Calculated properties

RhSeF in C2/m, at 300 K by r2SCAN+rVV10 -> frequency at 50% cumulative lattice thermal conductivity 72 cm^-1, frequency at 90% cumulative lattice thermal conductivity 143 cm^-1
chalcopyrite InGaSb$_2$, at T = 300 K by r2SCAN+rVV10 -> frequency at 50% cumulative lattice thermal conductivity 28 cm^-1, frequency at 90% cumulative lattice thermal conductivity 73 cm^-1
GaCr(BO3)2 in R-3, at 300 K by r2SCAN+U -> frequency at 50% cumulative lattice thermal conductivity 118 cm^-1, frequency at 90% cumulative lattice thermal conductivity 281 cm^-1
SrAu$_2$O$_4$ in I4$_1$/a, No. 88, at T = 600 K by DFT-r2SCAN -> frequency at 50% cumulative lattice thermal conductivity 55 cm^-1, frequency at 90% cumulative lattice thermal conductivity 122 cm^-1
magnesium hexafluoroantimonate in P$\bar{1}$, No. 2, at T = 300 K by r2SCAN+rVV10 -> frequency at 50% cumulative lattice thermal conductivity 46 cm^-1, frequency at 90% cumulative lattice thermal conductivity 225 cm^-1
Y$_2$CuGe$_4$O$_{12}$ in P$\bar{1}$, No. 2, at T = 600 K by DFT-r2SCAN -> frequency at 50% cumulative lattice thermal conductivity 57 cm^-1, frequency at 90% cumulative lattice thermal conductivity 252 cm^-1
SbSBr in Pnma, at 300 K by r2SCAN+rVV10 -> frequency at 50% cumulative lattice thermal conductivity 40 cm^-1, frequency at 90% cumulative lattice thermal conductivity 102 cm^-1
Lu2CdS4 in Fd-3m, at 600 K by DFT-r2SCAN -> frequency at 50% cumulative lattice thermal conductivity 28 cm^-1, frequency at 90% cumulative lattice thermal conductivity 87 cm^-1
Ho$_2$SiO$_4$S in Pbcm, No. 57, at T = 600 K by DFT-r2SCAN -> frequency at 50% cumulative lattice thermal conductivity 60 cm^-1, frequency at 90% cumulative lattice thermal conductivity 308 cm^-1
NaSnN in P6$_3$mc, No. 186, at T = 600 K by r2SCAN+rVV10 -> frequency at 50% cumulative lattice thermal conductivity 94 cm^-1, frequency at 90% cumulative lattice thermal conductivity 157 cm^-1
MnFeSiO$_4$ in Pnma, No. 62, at T = 300 K by r2SCAN+U -> frequency at 50% cumulative lattice thermal conductivity 74 cm^-1, frequency at 90% cumulative lattice thermal conductivity 208 cm^-1
AuGeS in Pmn21, at 300 K by DFT-r2SCAN -> frequency at 50% cumulative lattice thermal conductivity 42 cm^-1, frequency at 90% cumulative lattice thermal conductivity 129 cm^-1
CoMnCrO$_4$ in P4$_1$22, No. 91, at T = 600 K by r2SCAN+U -> frequency at 50% cumulative lattice thermal conductivity 84 cm^-1, frequency at 90% cumulative lattice thermal conductivity 253 cm^-1
YAlTiO5 in Pbam, at 300 K by DFT-r2SCAN -> frequency at 50% cumulative lattice thermal conductivity 84 cm^-1, frequency at 90% cumulative lattice thermal conductivity 292 cm^-1
CuAlSnS$_4$ in Imma, No. 74, at T = 600 K by DFT-r2SCAN -> frequency at 50% cumulative lattice thermal conductivity 45 cm^-1, frequency at 90% cumulative lattice thermal conductivity 137 cm^-1
Cr$_4$SiSe$_8$ in F$\bar{4}$3m, No. 216, at T = 600 K by DFT-r2SCAN -> frequency at 50% cumulative lattice thermal conductivity 39 cm^-1, frequency at 90% cumulative lattice thermal conductivity 74 cm^-1